First-principles data

Ti6MnGe [P-4] by r²SCAN => maximum magnetic moment on an individual atom 2.66 Bohr magnetons, J$_s$ 0.06 T, magnitude of the spin polarisation P at the Fermi energy 9 %, energetic preference for ferromagnetism over the lowest-lying alternative ordering 14 meV per magnetic atom
Y$_3$MnO$_7$ [#20] by r²SCAN => maximum magnetic moment on an individual atom 2.50 Bohr magnetons, J$_s$ 0.00 T, energetic preference for ferromagnetism over the lowest-lying alternative ordering -5 meV per magnetic atom
Mn$_2$Fe$_2$Co [#160] by r²SCAN => maximum magnetic moment on an individual atom 3.55 Bohr magnetons, J$_s$ 2.64 T, magnitude of the spin polarisation P at the Fermi energy 24 %, energetic preference for ferromagnetism over the lowest-lying alternative ordering 8 meV per magnetic atom
Ti4Mn2InSn [P-4m2] by r²SCAN => maximum magnetic moment on an individual atom 3.52 Bohr magnetons, J$_s$ 0.07 T, magnitude of the spin polarisation P at the Fermi energy 75 %
Bi$_3$FeO$_6$ [#36] by r²SCAN+U => maximum magnetic moment on an individual atom 3.71 Bohr magnetons, J$_s$ 0.00 T, energetic preference for ferromagnetism over the lowest-lying alternative ordering -3 meV per magnetic atom
PaAu3 [Fm-3m] by r²SCAN => maximum magnetic moment on an individual atom 0.53 Bohr magnetons, J$_s$ 0.109 T, magnitude of the spin polarisation P at the Fermi energy 29 %, energetic preference for ferromagnetism over the lowest-lying alternative ordering 7 meV per magnetic atom
CaTiSe$_2$ [#166] by r²SCAN => maximum magnetic moment on an individual atom 1.43 Bohr magnetons, J$_s$ 0.00 T, energetic preference for ferromagnetism over the lowest-lying alternative ordering -67 meV per magnetic atom
Mn3F10 [Cmmm] by r²SCAN+U (remark: the magnetic order is undecided) => maximum magnetic moment on an individual atom 3.67 Bohr magnetons, J$_s$ 0.76 T, magnitude of the spin polarisation P at the Fermi energy 100 %, energetic preference for ferromagnetism over the lowest-lying alternative ordering 0.0 meV per magnetic atom